Simulation summary

formula & symmetry & functional & result \\
\hline
Ge2SnS2Te & Cm & DFT (PBEsol) & maximum phonon frequency at Γ (simulation cell) 241.3 cm⁻¹ \\
Sn₅SbTe₄ & I4/mmm & r2SCAN+rVV10 & volume 31 Å³ per atom \\